DFT results

| compound | symmetry | case | method | remark | result |
|---|---|---|---|---|---|
| Ca4Cd5O9HF (0001) surface | P-3m1 | - | HSE06, as a correction to r2SCAN+rVV10 | - | surface ionization potential from the HSE06 hybrid functional 7.45 eV; depth of the HSE06 conduction band edge below the vacuum level at the most stable surface 5.23 eV |
| BeCd4Te5 (132) surface | I-4 | - | HSE06, as a correction to r2SCAN+rVV10 | - | surface ionization potential from the HSE06 hybrid functional 5.73 eV; depth of the HSE06 conduction band edge below the vacuum level at the most stable surface 3.75 eV |
| AlZnSbTe (11-20) surface | R3m | against: water | HSE06, as a correction to r2SCAN+rVV10 | - | surface ionization potential from the HSE06 hybrid functional 5.20 eV; surface electron affinity χ calculated with HSE06 3.24 eV |
| Mn3Co2O8 (010) surface | Pmn21 | against: water | HSE06, as a correction to r2SCAN | a learned potential puts a cut that couldn't be used 0.15 J/m² lower | surface ionization potential from the HSE06 hybrid functional 7.27 eV; surface electron affinity χ calculated with HSE06 5.04 eV |
| rocksaline MoMgN2 (11-20) surface | - | - | HSE06, as a correction to r2SCAN+rVV10 | - | surface ionization potential from the HSE06 hybrid functional 3.40 eV; surface electron affinity χ calculated with HSE06 2.14 eV |
| spinel cadmium thioindate (100) surface | - | - | HSE06, as a correction to r2SCAN+rVV10 | about 0.3 eV more on a face of like energy | surface ionization potential from the HSE06 hybrid functional 6.75 eV; surface electron affinity χ calculated with HSE06 4.45 eV |